Calculated properties

Q: What does DFT (PBEsol) give for the (11-20) surface of Ir3Co4 [R3m] (3.9 Å film)?
A: The specific surface energy is 2.98 J/m².

Q: What does r2SCAN meta-GGA give for the (0001) surface of Mo3ON [P-3m1] (remark: perhaps lowered by a distortion)?
A: The specific surface energy is 3.96 J/m².

Task: estimate the r2SCAN+rVV10 result for a (101) slab of KPb2Br5 [I4/mcm, tetragonal] (outermost layer a half layer of Br, subsurface Br and Pb).
Answer: specific surface energy 0.26 J/m²

Q: What does r2SCAN+rVV10 give for a (114) slab of ordered MgTe0.75Se0.25 [P-4m2, tetragonal]?
A: The specific surface energy is 0.49 J/m².

Q: What does r2SCAN meta-GGA give for a (001) slab of Ga2GeO5 [I4_1/amd, tetragonal]?
A: The specific surface energy is 0.92 J/m².

Task: estimate the r2SCAN meta-GGA result for the (20-21) surface of V3C [P6322].
Answer: specific surface energy 2.92 J/m²

Task: estimate the r2SCAN meta-GGA result for the (10-11) surface of Y2AuAl6Si4 [R-3m] (ending in Y over Al).
Answer: specific surface energy 1.22 J/m²

Q: What does r2SCAN+rVV10 give for the (100) surface of NbCu3Po4 [P-43m] (remark: may be polar)?
A: The specific surface energy is 0.61 J/m².

Q: What does DFT (PBEsol) give for a (001) slab of ordered RbCl0.2I0.8 [Immm, orthorhombic] (12.7 Å film)?
A: The specific surface energy is 0.19 J/m².

Task: estimate the DFT (PBEsol) result for a (001) slab of Cr3BeSiB4 [Imm2, orthorhombic] (no spin).
Answer: specific surface energy 2.61 J/m²

Task: estimate the r2SCAN meta-GGA result for the (201) surface of τ-MnAl [P4/mmm].
Answer: specific surface energy 1.79 J/m²

Task: estimate the r2SCAN meta-GGA result for the (100) surface of Co7Ge3 [C2/m].
Answer: specific surface energy 1.69 J/m²

Q: What does r2SCAN meta-GGA give for a (101) slab of beta-TiFeH [Pmma, orthorhombic] (outermost layer a half layer of H, subsurface Fe)?
A: The specific surface energy is 2.22 J/m².

Task: estimate the r2SCAN+rVV10 result for a (201) slab of TlGeTe2 [P-42_1m, tetragonal].
Answer: specific surface energy 0.22 J/m²

Q: What does r2SCAN meta-GGA give for a (011) slab of Pt2SiS2 [Pbcn, orthorhombic]?
A: The specific surface energy is 0.82 J/m².

Q: What does r2SCAN+U+rVV10 give for the (21-30) surface of 2H-AuAlO2 [P63/mmc]?
A: The specific surface energy is 1.58 J/m².

Task: estimate the DFT (PBEsol) result for a (100) slab of TiMo2Ga2 [P4/mbm, tetragonal] (6.7 Å film).
Answer: specific surface energy 2.77 J/m²

Q: What does r2SCAN meta-GGA give for the (110) surface of ZrTaCo4 [F-43m]?
A: The specific surface energy is 2.57 J/m².

Task: estimate the HSE06 hybrid DFT result for a (110) slab of CaNbRh2 [P4/mmm, tetragonal] (8.9 Å film) (remark: doubtful: it includes the strain energy of another functional's geometry).
Answer: specific surface energy 1.39 J/m²

Task: estimate the r2SCAN meta-GGA result for a (110) slab of Gd2FeN3 [Immm, orthorhombic].
Answer: specific surface energy 1.51 J/m²

Q: What does r2SCAN meta-GGA give for the (12-30) surface of MgBe13Te14 [P3]?
A: The specific surface energy is 0.37 J/m².

Q: What does DFT (PBEsol) give for a (110) slab of ThRhSb [F-43m, cubic] (4.7 Å film)?
A: The specific surface energy is 1.21 J/m².

Q: What does r2SCAN meta-GGA give for a (021) slab of calcium metagermanate perovskite [Pnma, orthorhombic]?
A: The specific surface energy is 1.28 J/m².

Q: What does r2SCAN meta-GGA give for the (01-18) surface of ScPo [R-3m] (remark: perhaps lowered by a distortion)?
A: The specific surface energy is 0.48 J/m².

Task: estimate the r2SCAN+rVV10 result for a (103) slab of Cd4TeSeS2 [I-42m, tetragonal].
Answer: specific surface energy 0.61 J/m²

Task: estimate the RPBE result for a (001) slab of Cu3Au4 [I4/mmm, tetragonal].
Answer: specific surface energy 0.56 J/m²

Task: estimate the DFT-LDA result for a (001) slab of Cs3H2F [Immm, orthorhombic] (19.6 Å film) (remark: doubtful: it includes the strain energy of another functional's geometry).
Answer: specific surface energy 0.26 J/m²

Task: estimate the r2SCAN meta-GGA result for a (011) slab of Nb3Mn3ZnSi2 [Pnma, orthorhombic].
Answer: specific surface energy 2.14 J/m²

Q: What does r2SCAN meta-GGA give for the (100) surface of Na3AuO2 [P42/mnm] (4.8 Å film)?
A: The specific surface energy is 0.57 J/m².

Task: estimate the r2SCAN meta-GGA result for the (100) surface of Sr3SiO5 [I4/mcm] (ending in Sr over 2 O) (remark: The ionisation energy lies outside the usual range, so it may be wrong).
Answer: specific surface energy 1.11 J/m²

Q: What does r2SCAN+D4 give for a (01-18) slab of Ge5Te6 [R-3m, rhombohedral] (remark: perhaps lowered by a distortion)?
A: The specific surface energy is 0.29 J/m².

Q: What does r2SCAN+rVV10 give for a (112) slab of Y3Si4 [Cmcm, orthorhombic]?
A: The specific surface energy is 1.30 J/m².